First-principles data

cubic antiperovskite Li3SeF by the Bethe-Salpeter equation (on r²SCAN's bands) -> S_1 exciton binding energy (BSE) 0.402 eV, first bright exciton energy above S_1 0.000 meV, offset above S_1 of the lowest singlet exciton that is not optically dark 0.000 meV, total oscillator strength density of the lowest-lying bright exciton 26.47 per nm³, polarization-maximized oscillator strength of the lowest bright excitonic transition 26.5 per nm³
Rb2(NO2)Cl (space group Pmc2_1, no. 26) by the Bethe-Salpeter equation (on r²SCAN's bands) -> S_1 exciton binding energy (BSE) 4.027 eV, first bright exciton energy above S_1 2684 meV, total oscillator strength density of the lowest-lying bright exciton 0.15 per nm³, polarization-maximized oscillator strength of the lowest bright excitonic transition 0.5 per nm³, exciton energy difference E(S_1) − E(T_1) 1109.1 meV
K2MgH4 (space group I4/mmm, no. 139) by the Bethe-Salpeter equation (on r²SCAN's bands) -> S_1 exciton binding energy (BSE) 0.848 eV, ΔE_ST 366.6 meV
KH (space group Fm-3m) by the Bethe-Salpeter equation (on r²SCAN's bands) -> S_1 exciton binding energy (BSE) 1.002 eV, first bright exciton energy above S_1 0.000 meV, total oscillator strength density of the lowest-lying bright exciton 11.51 per nm³, ΔE_ST 409.3 meV
Li2GaAlO4 (space group P2_1, no. 4) by the Bethe-Salpeter equation (on r²SCAN's bands) -> S_1 exciton binding energy (BSE) 0.732 eV, first bright exciton energy above S_1 0.000 meV, offset above S_1 of the lowest singlet exciton that is not optically dark 0.000 meV, total oscillator strength density of the lowest-lying bright exciton 2.28 per nm³, polarization-maximized oscillator strength of the lowest bright excitonic transition 6.8 per nm³, ΔE_ST 224.1 meV
Na2Ti3O7 (space group P2_1/m, no. 11), gap: G0W0 by the Bethe-Salpeter equation (on r²SCAN's bands) -> S_1 exciton binding energy (BSE) 1.237 eV, first bright exciton energy above S_1 355 meV, offset above S_1 of the lowest singlet exciton that is not optically dark 202 meV
CdXe3 (space group P6_3/mmc, no. 194) by the Bethe-Salpeter equation (on r²SCAN's bands) -> S_1 exciton binding energy (BSE) 1.204 eV, first bright exciton energy above S_1 0.000 meV, total oscillator strength density of the lowest-lying bright exciton 7.72 per nm³, polarization-maximized oscillator strength of the lowest bright excitonic transition 11.6 per nm³, ΔE_ST 1658.7 meV
Ca2OsH6 (space group Fm-3m, no. 225), gap: G0W0 by the Bethe-Salpeter equation (on r²SCAN's bands) -> S_1 exciton binding energy (BSE) 0.817 eV, ΔE_ST 165.5 meV
Ca2SiI6 (space group R-3, no. 148) by the Bethe-Salpeter equation (on r²SCAN's bands) -> S_1 exciton binding energy (BSE) 0.672 eV, first bright exciton energy above S_1 0.000 meV, total oscillator strength density of the lowest-lying bright exciton 5.37 per nm³, polarization-maximized oscillator strength of the lowest bright excitonic transition 8.1 per nm³, ΔE_ST 765.1 meV
HgZnAsO4 (space group P-1, no. 2) by the Bethe-Salpeter equation (on r²SCAN's bands) -> S_1 exciton binding energy (BSE) 0.718 eV, first bright exciton energy above S_1 0.000 meV, total oscillator strength density of the lowest-lying bright exciton 2.95 per nm³, polarization-maximized oscillator strength of the lowest bright excitonic transition 8.9 per nm³, ΔE_ST 520.2 meV
alpha-BaAlF5 by the Bethe-Salpeter equation (on r²SCAN's bands) -> S_1 exciton binding energy (BSE) 1.215 eV, first bright exciton energy above S_1 27 meV, offset above S_1 of the lowest singlet exciton that is not optically dark 27 meV, total oscillator strength density of the lowest-lying bright exciton 0.72 per nm³, polarization-maximized oscillator strength of the lowest bright excitonic transition 2.2 per nm³, ΔE_ST 160.8 meV
CsLiS (space group P4/nmm, no. 129), gap: G0W0 by the Bethe-Salpeter equation (on r²SCAN's bands) -> S_1 exciton binding energy (BSE) 0.399 eV, first bright exciton energy above S_1 0.000 meV, offset above S_1 of the lowest singlet exciton that is not optically dark 0.000 meV, total oscillator strength density of the lowest-lying bright exciton 0.24 per nm³, polarization-maximized oscillator strength of the lowest bright excitonic transition 0.4 per nm³, ΔE_ST 22.9 meV